Compound  Symmetry  Theory  Remark  Result
rutile HfO2  -  DFT-PBE  -  volume of the conventional unit cell 75.17 Å³; number of formula units Z 2
intermetallic PtNi2  P2/m, no. 10  PET-OMat-S (machine-learned potential)  -  volume of the conventional unit cell 75.44 Å³; number of atoms in the cell 6
ZrPdIn2  P4/mmm  r2SCAN+D3(BJ)  -  volume of the conventional unit cell 77.26 Å³; number of atoms in the cell 4
tantalum niobium carbide (TaNbC2)  P-3m1, no. 164  MACE-MPA-0 (machine-learned potential)  -  volume of the conventional unit cell 135.6 Å³; number of formula units Z 3
KTlH2Br4  I422  DFT-r2SCAN  -  volume of the conventional unit cell 446.9 Å³; number of formula units Z 2
manganese mercury sulfide (Mn2HgS3)  Imm2, no. 44  DFT-PBE  -  volume of the conventional unit cell (Z = 2) 284.1 Å³
calomel (HgCl)  -  DFT-r2SCAN  -  volume of the conventional unit cell 225.8 Å³; number of atoms in the cell 8
iron nickel boride (FeNiB2)  Pmc2_1, no. 26  PET-OMat-S (machine-learned potential)  -  volume of the conventional unit cell 63.37 Å³; number of formula units Z 2
titanium vanadium nitride (TiVN2)  R-3m, no. 166  DFT-r2SCAN  -  volume of the conventional unit cell (hexagonal axes) 108.9 Å³; number of formula units Z 3; volume per atom 9.077 Å³
Cs2CdGe3Se8  P2_12_12_1, no. 19  BEEF-vdW  -  volume of the conventional unit cell 1992 Å³; number of formula units Z 4
tungsten sulfide (WS2)  P6_3/mmc, no. 194  PBE+D3(BJ)  -  volume of the conventional unit cell 104.5 Å³; number of atoms in the cell 6
potassium mercury arsenide (K2HgAs2)  Pbcn, no. 60  DFT-r2SCAN  -  volume of the conventional unit cell 735.8 Å³; number of formula units Z 4
intermetallic Mn3Al  Pm-3n, no. 223  CHGNet 0.3.0 (machine-learned potential)  -  volume of the conventional unit cell (Z = 2) 94.16 Å³
Ga3PO7  R3m, no. 160  PET-OMAD-S (machine-learned potential)  -  volume of the conventional unit cell (hexagonal axes, Z = 3) 367.9 Å³
vanadium tungsten boride (VWB4)  Immm, no. 71  PET-OMat-S (machine-learned potential)  -  volume of the conventional unit cell (Z = 2) 100.8 Å³
LuScSi2O7  C2, no. 5  DFT-PBEsol  -  volume of the conventional unit cell 261.6 Å³; number of formula units Z 2
CdI2-type VCl2  P-3m1  PBE+D3  -  volume of the conventional unit cell 60.78 Å³; number of atoms in the cell 3
RbTlZn2Bi2  P-3m1  PET-OMat-S (machine-learned potential)  -  volume of the conventional unit cell 207.3 Å³; number of atoms in the cell 6
magnesium cadmium sulfide (MgCdS2)  R3m, no. 160  DFT (LDA)  -  volume of the conventional unit cell (hexagonal axes) 278.0 Å³; number of formula units Z 3
Ta3TiC3Si  Cm, no. 8  DFT-r2SCAN  -  volume of the conventional unit cell (Z = 2) 218.1 Å³; volume per atom 13.63 Å³
intermetallic YMn2Zn  R3m, no. 160  MACE-MPA-0 (machine-learned potential)  -  volume of the conventional unit cell (hexagonal axes) 216.5 Å³; number of formula units Z 3; volume per atom 18.04 Å³
intermetallic Au5Ga  R32, no. 155  DFT-PBEsol  -  volume of the conventional unit cell (hexagonal axes) 302.9 Å³; number of atoms in the cell 18
Ba2Y2Ge2O  I4/mmm, no. 139  SevenNet-0 (machine-learned potential)  -  volume of the conventional unit cell (14 atoms) 391.4 Å³
MgTi2B6  P6/mmm  MS-B86bl  -  volume of the conventional unit cell (Z = 1) 80.02 Å³; volume per atom 8.891 Å³
intermetallic Tm2LaNi2Sn7  Cmmm, no. 65  DFT-PBE  -  volume of the conventional unit cell 574.8 Å³; number of formula units Z 2
CsInSn2Te6  P1  HSEsol  -  volume of the conventional unit cell (10 atoms) 388.5 Å³; volume per atom 38.85 Å³
CaGa2O4  Pna21  r2SCAN+D4  -  volume of the conventional unit cell (Z = 8) 720.2 Å³
strontium tin oxide (SrSnO3)  R-3c, no. 167  rigid-ion Morse (force field)  -  volume of the conventional unit cell (hexagonal axes, Z = 6) 401.6 Å³; volume per atom 13.39 Å³
calcium iron iridium germanide (CaFeIrGe2)  C2, no. 5  DFT-PBEsol  doubtful: it relaxed to a cell whose proportions differ from the given one's by over 8%  volume of the conventional unit cell (Z = 6) 504.6 Å³
yttrium iron arsenide (Y3FeAs3)  Cmce, no. 64  DFT-PBE  -  volume of the conventional unit cell 1267 Å³; number of formula units Z 8; volume per atom 22.62 Å³
magnesium lead tin selenide (MgPb3SnSe5)  R3m, no. 160  DFT-r2SCAN  -  volume of the conventional unit cell (hexagonal axes, Z = 3) 817.3 Å³; volume per atom 27.24 Å³
CsBiGeS4  P2_1/c, no. 14  PBE0  -  volume of the conventional unit cell 853.7 Å³; number of formula units Z 4